According to DFT-HSE06, C14H12O5 in P-1, no. 2 has a computed band gap of 3.56 eV. At the r2SCAN+rVV10 level, EuMnBi2 in I4/mmm shows a net moment of 0.00 μB per atom. At the DFT-r2SCAN level, tetragonal Mn3Ge shows a states at the Fermi level per eV per atom of its element (Mn 3d) of 0.55, a states at the Fermi level per eV per atom of its element (Ge 4s) of 0.005 and a states at the Fermi level per eV per atom of its element (Ge 4p) of 0.12. According to DFT-r2SCAN, Hf5Fe6Al in Immm, no. 71 has a mean interband ε2 from 800 to 2500 nm of 17.